DFT results

DFT (r2SCAN) predicts that Rb2Ni3S4 (Fmmm) (at 600 K) has a median speed (heat carriers along the best direction) of 1.8 km/s and a median lifetime (heat carriers along the best direction) of 2.6 ps.

In experiments on SrTa2O6 (orthorhombic, Pnma), the band gap is 4.4 eV. hybrid DFT (HSE06) gives SrTa2O6 (P4/mmm) a computed least direct gap of 4.23 eV.

RPA+ on HSE06's orbitals predicts that migration of the Zn interstitial in zinc blende BAs (charge state +2) (remark: this method missed its lab check) has a migration barrier (in all three dimensions) of 1.45 eV.

DFT (r2SCAN) predicts that CaPtZnSi₂ (I4̄m2) has a states at the Fermi level of 0.28 per eV per atom.

rev-vdW-DF2 gives SnPtS4 (P3m1) (-3% biaxial strain in the (0001) plane) a mean electron mass of 0.53 electron masses.

DFT (LDA) predicts that CaPtWO₆ (P312) has a static permittivity of 15.1.

r2SCAN shifted to the HSE06 gap predicts that Cs₂TiSnO₄ (Pmmn) has a refractive index at 589 nm (along a) of 2.03, a refractive index at 589 nm (along b) of 2.08 and a refractive index at 589 nm (along c) of 1.94.

hybrid DFT (HSE06) gives Sr₃CaCu₄O₈ (Pmmm) an electronic permittivity of 4.95, a refractive index of 2.23, a birefringence of 0.458, a reflectance below the gap of 0.144 and an electronic polarisability of 27.8 Å³ per formula unit.

r2SCAN+rVV10 gives NiAl(110) on a rhombohedral trifluoride-type AlF₃(011̄2) substrate (remark: this method failed a lab check: a work of adhesion's change between two substrates) a work of separation of 0.41 J/m², a work of adhesion (at most twice the metal's surface energy) of 0.41 J/m² and a contact angle of 143 degrees.

r2SCAN+SOC predicts that BiTe2 (C2/m) (remark: The undoped crystal's own electrons and holes change the coefficient by 10 μV/K or more up to 10¹⁹ per cm³ at 300 K, up to 10¹⁹ at 600 K and up to 10²⁰ at 900 K, and the second set's often at heavier doping and lower temperature too. Those values hang on the gap, and on giving electrons and holes the same relaxation time. r2SCAN usually makes a gap too narrow. HSE06 gives these bands a gap of 0.15 eV) has a undoped conductivity over relaxation time (best conducting, 300 K) of 0.91 ×10¹⁸ per Ω m s, a undoped conductivity over relaxation time (best conducting, 600 K) of 3.6 ×10¹⁸ per Ω m s, a undoped conductivity over relaxation time (best conducting, 900 K) of 8.0 ×10¹⁸ per Ω m s, a undoped conductivity over relaxation time (second, 300 K) of 0.38 ×10¹⁸ per Ω m s, a undoped conductivity over relaxation time (second, 600 K) of 1.9 ×10¹⁸ per Ω m s and a undoped conductivity over relaxation time (second, 900 K) of 5.1 ×10¹⁸ per Ω m s.

DFT (r2SCAN) predicts that PdAg₅Zn₆ (Immm) has a reflectance (450 nm) of 43 %, a reflectance (550 nm) of 86 %, a reflectance (633 nm) of 94 % and a reflectance (650 nm) of 94 %.

r2SCAN+rVV10 predicts that a CuZnGaSe₃(010) slab (Cm) (5.9 Å film) has a surface electron affinity of 4.01 eV.

DFT (r2SCAN) gives Ti₆IrAs₂ (P6̄2m) a field gradient Vzz (As) of 1.58 ×10²¹ V/m², a field gradient's asymmetry (As) of 0.21, a quadrupole coupling size (As) of 11.9 MHz and a highest NQR line (As) of 5.99 MHz.

DFT (r2SCAN) predicts that Mn3Ir (P63/mmc) has a volume of 14.1 Å³ per atom.

r2SCAN+rVV10 gives the V₂AlC(0001) (P6₃/mmc)/PbTiO₃(100) (P4mm) interface a shortest distance across of 2.02 Å and an interface dipole of 1.43 eV.

r2SCAN+rVV10 gives KIn₅S₈ (Cm) a computed least direct gap of 2.07 eV.